SnS, doped with 10^18.6 cm⁻³ Na, grown at 400 °C with anion share 1 | Our DFT code (r2SCAN) | log10 p (cm^-3) 19.79 | supersaturation of the dopant -0.348 eV
Al-doped 4H-SiC (N_Al = 10^19.4 cm⁻³, T_growth = 2000 °C, anion share = 1) | VASP (PBEsol with hybrid band edges) | log10 p (cm^-3) 17.00 | log₁₀ of the concentration of compensating charges in cm⁻³ 16.14 | log10 of the solubility limit in cm⁻³ 20.11 | supersaturation of the dopant -0.538 eV
ZnSe:N ([N] = 10^16.5 cm⁻³, growth temperature 1000 °C, anion share 0.31) | VASP (PBEsol) | log10 p (cm^-3) 16.53 | acceptor ionisation energy 0.0820 eV | log₁₀ of the concentration of compensating charges in cm⁻³ 13.8 | supersaturation of the dopant -0.487 eV
BP doped to 10^19.6 cm⁻³ with beryllium, grown at 1050 °C in 10^−1 bar of hydrogen with the anion chemical potential a fraction 0.5 of the way from the anion-poor to the anion-rich limit, and subsequently annealed at 600 °C | VASP (PBEsol with hybrid band edges) | log10 p (cm^-3) 19.59 | acceptor ionisation energy 0.0792 eV | supersaturation of the dopant 0.447 eV
CuInSe2, doped with 10^18 cm⁻³ Mg, grown at 950 °C with anion share 0.8 and copper share 0.5 | VASP (PBEsol with hybrid band edges) | log10 p (cm^-3) 13.03 | log₁₀ of the concentration of compensating charges in cm⁻³ 20.6
CuI:S ([S] = 10^18 cm⁻³, growth temperature 250 °C, anion share 0.6) | VASP (PBEsol with hybrid band edges) | log10 p (cm^-3) 18.57 | acceptor ionisation energy 0.327 eV
Nb-doped (10^16 cm⁻³) WS2 alloyed with 25% MoS2 and grown at 1025 °C with an anion share of 1 | VASP (PBEsol with hybrid band edges) | log10 p (cm^-3) 15.69 | acceptor ionisation energy 0.184 eV | log10 of the solubility limit in cm⁻³ 20.42 | supersaturation of the dopant -1.78 eV
GaAs + 23% AlAs (dopants: Cd 10^18.65/cm³ and Se 10^16.5/cm³, growth conditions: 400 °C and anion share 0.42) | VASP (PBEsol with hybrid band edges) | log10 p (cm^-3) 18.08 | supersaturation of the dopant 0.567 eV
GaAs:Zn ([Zn] = 10^20.7 cm⁻³, growth temperature 1000 °C, anion share 0.8) | HSE (33% exact exchange) defect energies in mass action | log10 p (cm^-3) 20.52 | log₁₀ of the concentration of compensating charges in cm⁻³ 20.12 | log10 of the solubility limit in cm⁻³ 20.21 | supersaturation of the dopant 0.240 eV
Cd-doped (10^20 cm⁻³) AlSb alloyed with 32% GaSb and grown at 400 °C with an anion share of 0.65 | VASP (PBEsol with hybrid band edges) | log10 p (cm^-3) 19.44 | acceptor ionisation energy 0.0297 eV | supersaturation of the dopant 0.322 eV
SnSe:Na ([Na] = 10^17.5 cm⁻³, growth temperature 450 °C, anion share 1) | VASP (PBEsol with hybrid band edges) | log10 p (cm^-3) 18.81 | acceptor ionisation energy 0.00163 eV | log₁₀ of the concentration of compensating charges in cm⁻³ 13.37 | log10 of the solubility limit in cm⁻³ 19.93 | supersaturation of the dopant -0.518 eV
BAs, doped with 10^18 cm⁻³ Si, grown at 900 °C with anion share 0.7 | Our DFT code (r2SCAN) | log10 p (cm^-3) 17.86 | acceptor ionisation energy 0.0453 eV | supersaturation of the dopant -0.464 eV
MoSe2:Nb ([Nb] = 10^19.78 cm⁻³, growth temperature 1100 °C, anion share 0.7) | VASP (PBEsol) | log10 p (cm^-3) 19.78 | acceptor ionisation energy 0.0840 eV | log10 of the solubility limit in cm⁻³ 21.17 | supersaturation of the dopant -0.813 eV
GaP with 25% GaAs, doped with 10^17.25 cm⁻³ Be, grown at 600 °C with anion share 0.5 and 10^−1 bar of hydrogen, annealed at 475 °C | VASP (PBEsol with hybrid band edges) | log10 p (cm^-3) 17.22 | acceptor ionisation energy 0.0345 eV | log₁₀ of the concentration of compensating charges in cm⁻³ 12.75 | supersaturation of the dopant -0.491 eV
GaAs:Zn ([Zn] = 10^18.5 cm⁻³, growth temperature 520 °C, anion share 1) | Our DFT code (r2SCAN) | log10 p (cm^-3) 18.50 | supersaturation of the dopant -0.395 eV
silicon containing 10^19.5 In atoms/cm³ and 10^20 Sn atoms/cm³ as grown in a 10^0 bar hydrogen ambient at 550 °C | VASP (PBEsol with hybrid band edges) | log10 p (cm^-3) 18.87 | acceptor ionisation energy 0.0977 eV | log₁₀ of the concentration of compensating charges in cm⁻³ 13.74 | supersaturation of the dopant 1.28 eV
MoTe2:Nb ([Nb] = 10^20.7 cm⁻³, growth temperature 800 °C, anion share 0.6) | HSE06 defect energies with mass action | log10 p (cm^-3) 20.70 | log10 of the solubility limit in cm⁻³ 21.03 | supersaturation of the dopant -0.155 eV
GaAs:Be ([Be] = 10^19.28 cm⁻³, growth temperature 550 °C, anion share 0.7) | Our DFT code (r2SCAN) | log10 p (cm^-3) 19.28 | log₁₀ of the concentration of compensating charges in cm⁻³ 12.49 | supersaturation of the dopant -0.359 eV
SnSe:Tl ([Tl] = 10^20.2 cm⁻³, growth temperature 500 °C, anion share 1) | VASP (PBEsol) | log10 p (cm^-3) 20.29 | acceptor ionisation energy 0.00121 eV | log₁₀ of the concentration of compensating charges in cm⁻³ 13.91 | supersaturation of the dopant -0.353 eV
Si, doped with 10^16 cm⁻³ Al and 10^18.1 cm⁻³ C, grown at 850 °C with 10^−3.5 bar of hydrogen | VASP (PBEsol with hybrid band edges) | log10 p (cm^-3) 16.00 | acceptor ionisation energy 0.0327 eV | log10 of the solubility limit in cm⁻³ 18.76 | supersaturation of the dopant 0.935 eV
As-doped (10^17 cm⁻³) ZnSe alloyed with 33% ZnTe and grown at 800 °C with an anion share of 0.5 | VASP (PBEsol with hybrid band edges) | log10 p (cm^-3) 15.08 | log10 of the solubility limit in cm⁻³ 17.09 | supersaturation of the dopant -0.0334 eV
WS2:Nb ([Nb] = 10^20.38 cm⁻³, growth temperature 1100 °C, anion share 0.75) | Our DFT code (r2SCAN) | log10 p (cm^-3) 20.38 | acceptor ionisation energy 0.110 eV | supersaturation of the dopant -0.334 eV
4H-SiC, doped with 10^19 cm⁻³ Ga, grown at 1525 °C with anion share 0.8 | VASP (PBEsol) | log10 p (cm^-3) 18.25 | log₁₀ of the concentration of compensating charges in cm⁻³ 13.76 | supersaturation of the dopant 0.181 eV
InAs with 6% GaAs, doped with 10^19.39 cm⁻³ Zn, grown at 900 °C with anion share 0.53 | HSE (33% exact exchange) defect energies in mass action | log10 p (cm^-3) 19.34 | log₁₀ of the concentration of compensating charges in cm⁻³ 18.16 | log10 of the solubility limit in cm⁻³ 20.42 | supersaturation of the dopant -0.227 eV